DFT (r2SCAN) run on NiAuZn4 intermetallic (space group #12) finished: interband imaginary permittivity ε″ at 0.5 eV = 67, interband imaginary permittivity ε″ at 0.75 eV = 39, interband imaginary permittivity ε″ at 1 eV = 22, interband imaginary permittivity ε″ at 1.25 eV = 14, interband imaginary permittivity ε″ at 1.5 eV = 12, interband imaginary permittivity ε″ at 2 eV = 18
DFT (r2SCAN) run on ZnTi15N16 (zinc titanium nitride) (space group #229) finished: B0 = 290 GPa